First-principles data

At the r2SCAN+rVV10 level, a random alloy of Cd0.758Pb0.242Te in Cm (remark: The cell didn't keep the structure that is given, since its atoms moved up to 1.9 Å from their sites and it was strained by 10%, so its values are those of a distorted form) shows an average length of the cadmium–tellurium bonds in this structure of 2.85 Å and an average length of the lead–tellurium bonds in this structure of 3.07 Å.